DFT results

r2SCAN with HSE06 band edges run on Li8Nb2O9 (P-1), Nb on Li's site, site 2i at 0.29 0.63 0.05 (remark: further charges may be stable) finished: no. of unpaired e⁻ (charge +4) = 0.00, no. of unpaired e⁻ (charge +2) = 0.00, no. of unpaired e⁻ (charge +1) = 1, no. of unpaired e⁻ (charge 0) = 0.00, no. of unpaired e⁻ (charge -1) = 1